Computed values

- AcCuTeO6 in P312: rSCAN (remark: other calculations of this phase find no net moment) net magnetic moment 2.00 μB/formula unit
- NiPdPtCo in P2/m: DFT (PBEsol) (remark: another spin order may be lower) total magnetic moment 3.23 μB/formula unit
- VCrLuO₇ in R3: r2SCAN+U magnetic moment per formula unit 0.00 μB
- Li₂O₂ (dilithium peroxide) in C2/m: r2SCAN meta-GGA magnetic moment 0.00 μB per formula unit
- Ta₃Pb₂S₆ in R3m: DFT-LDA total magnetic moment per formula unit 0.00 μB
- TiHfN in P3m1: r2SCAN meta-GGA net moment m per formula unit 0.25 Bohr magnetons
- AlMnLiF₆ in P312: r2SCAN+U (remark: the magnetic order is undecided) total spin moment 0.00 μB/formula unit
- Zn₂LuPS₂ in P6₃mc: r2SCAN+rVV10 net moment 0.00 μB/formula unit
- Ni3Cu in Pmm2: HSE06 hybrid DFT total spin moment 2.16 μB per formula unit
- Ba2CaRuSe6 in I4/m: mBEEF magnetic moment per formula unit 0.00 μB
- Lu₅Si₄ in P4₁2₁2: r2SCAN meta-GGA total moment μ_tot 0.00 μB per formula unit
- TaRe3Se6Te2 in P-6m2: r2SCAN+D3(BJ) (remark: another spin order may be lower) magnetic moment 1.63 μB/formula unit